First-principles data

When AuLiK3O4 (No. 15) is calculated with r2SCAN, the average Bader volume of K is 19.2 Å^3, the average Bader volume of Li is 2.8 Å^3, the average Bader volume of Au is 20.0 Å^3 and the average Bader volume of O is 16.6 Å^3.